Co2TaSe3 (P21/m); r²SCAN+rVV10; Fermi-level density of states: 0.044 per eV per atom
Y4BS3 (Cmmm); r²SCAN; Fermi-level density of states: 0.25 per eV per atom
Ca-Pd-In compound Ca<sub>5</sub>Pd<sub>2</sub>In (I4/mcm); r²SCAN; Fermi-level density of states: 0.28 per eV per atom
Sm-Re compound SmRe<sub>2</sub> (P6<sub>3</sub>/mmc); r²SCAN; Fermi-level density of states: 0.78 per eV per atom
Co<sub>2</sub>PdPtGe<sub>2</sub> (cobalt palladium platinum germanide) (P4mm); r²SCAN; Fermi-level density of states: 0.27 per eV per atom
Mg-Ni-Ga compound Mg<sub>8</sub>NiGa<sub>2</sub> (C2/m); r²SCAN; Fermi-level density of states: 0.32 per eV per atom
Ba-Mg-Zn compound BaMgZn (C2/m); r²SCAN; Fermi-level density of states: 0.84 per eV per atom
HfZrCSe (P-3m1); r²SCAN; Fermi-level density of states: 0.17 per eV per atom
MgHfRhPd (F-43m); r²SCAN; Fermi-level density of states: 0.51 per eV per atom
SrCa<sub>2</sub>ZnN (strontium calcium zinc nitride) (P4/mmm); r²SCAN+rVV10; Fermi-level density of states: 0.071 per eV per atom
EuMgAg5 (I-4m2); r²SCAN; Fermi-level density of states: 0.47 per eV per atom
As2 La6 S1 Te3 (C2/m); r²SCAN+rVV10; Fermi-level density of states: 0.39 per eV per atom
Y-Ag-Bi compound YAgBi<sub>2</sub> (P4/nmm); r²SCAN+rVV10; Fermi-level density of states: 0.36 per eV per atom
Ba<sub>3</sub>BiFe<sub>2</sub>O<sub>9</sub> (barium bismuth iron oxide) (P-3m1); r²SCAN+U; Fermi-level density of states: 0.072 per eV per atom
Lu-Ni-Pb compound LuNiPb (P-62m); r²SCAN; Fermi-level density of states: 0.34 per eV per atom
Sc-Pt-In compound ScPtIn (Pnma); r²SCAN; Fermi-level density of states: 0.50 per eV per atom
V-Cr-Ru compound V<sub>5</sub>Cr<sub>4</sub>Ru (P4/mmm); r²SCAN; Fermi-level density of states: 0.69 per eV per atom
Mg-Zr-Zn-Ga compound MgZrZnGa (Pmmm); r²SCAN; Fermi-level density of states: 0.35 per eV per atom
Ni-Pt-Bi compound NiPtBi<sub>4</sub> (P2<sub>1</sub>/c); r²SCAN+rVV10; Fermi-level density of states: 0.33 per eV per atom
quadruple perovskite NaCu<sub>3</sub>Ru<sub>4</sub>O<sub>12</sub>; r²SCAN+U; Fermi-level density of states: 0.26 per eV per atom
Ca6Ga5 (Immm); r²SCAN; Fermi-level density of states: 0.60 per eV per atom
BaPdInSi<sub>2</sub> (barium palladium indium silicide) (I4mm); r²SCAN; Fermi-level density of states: 0.29 per eV per atom
As1 Sc3 Te2 (C2/m); r²SCAN; Fermi-level density of states: 0.58 per eV per atom
Ba-Ca-Ga compound Ba<sub>3</sub>CaGa<sub>3</sub> (P6<sub>3</sub>/mmc); r²SCAN; Fermi-level density of states: 0.61 per eV per atom
In-Al compound In<sub>6</sub>Al<sub>7</sub> (R-3m); r²SCAN; Fermi-level density of states: 0.39 per eV per atom
In-Bi compound In<sub>5</sub>Bi<sub>2</sub> (C2/m); r²SCAN+rVV10; Fermi-level density of states: 0.44 per eV per atom
Ti-Pd-Au compound TiPd<sub>4</sub>Au (Cmme); r²SCAN; Fermi-level density of states: 0.64 per eV per atom
MnCo5Al4 (P4/mmm); r²SCAN; Fermi-level density of states: 0.26 per eV per atom
ordered LaGe<sub>0.25</sub>Si<sub>0.75</sub> (Pmm2); r²SCAN; Fermi-level density of states: 0.48 per eV per atom
WCo<sub>10</sub>B<sub>3</sub> (tungsten cobalt boride) (Fm-3m); r²SCAN; Fermi-level density of states: 0.53 per eV per atom
Ca-La-Pd compound Ca<sub>2</sub>La<sub>3</sub>Pd<sub>4</sub> (P2<sub>1</sub>/c); r²SCAN; Fermi-level density of states: 0.64 per eV per atom
PtNb<sub>8</sub>Se<sub>20</sub> (platinum niobium selenide) (C2/m); r²SCAN+rVV10; Fermi-level density of states: 0.24 per eV per atom